DFT results

Q: What does HSE give for Cu12Mo3O16(SO4)5 in #6?
A: The largest sphere-integrated Cu moment magnitude is 0.78 μ_B and the largest sphere-integrated O moment magnitude is 0.14 μ_B.

Q: What does HSE give for La2Rh2AsPO2 in P4mm?
A: The largest sphere-integrated Rh moment magnitude is 0.31 μ_B.

Task: estimate the HSE result for Na2Ni2TiS4 in C2/m.
Answer: largest sphere-integrated Ni moment magnitude 1.19 μ_B, largest sphere-integrated Ti moment magnitude 0.63 μ_B and largest sphere-integrated S moment magnitude 0.12 μ_B

Task: estimate the HSE result for Sr2GaWO6 in P21/c.
Answer: largest sphere-integrated W moment magnitude 0.42 μ_B

Task: estimate the HSE result for MnSn2(BO3)2 in #12.
Answer: largest sphere-integrated Mn moment magnitude 4.26 μ_B

Task: estimate the HSE result for Cs2LiVI6 in C2/m.
Answer: largest sphere-integrated V moment magnitude 1.98 μ_B

Task: estimate the HSE result for CaCo2O4 in #88.
Answer: largest sphere-integrated Co moment magnitude 1.77 μ_B

Q: What does HSE give for Na2InMoF8 in Cmmm?
A: The largest sphere-integrated Mo moment magnitude is 1.70 μ_B.